Simulation summary

According to BEEF-vdW, MgVRh4Ga2 in P4/mmm (remark: other calculations of this phase find no net moment) has a net moment per formula unit of 0.85 μB. According to TASK, Fe2 Ga3 in #164 (remark: other calculations of this phase find no net moment) has a net moment per formula unit of 4.61 μB. At the r2SCAN meta-GGA level, CsLiPb2 in I-42d shows a net moment per formula unit of 0.00 μB. According to DFT (PBEsol), Co6 Ga1 Mn5 in #65 has a net moment per formula unit of 19.99 μB.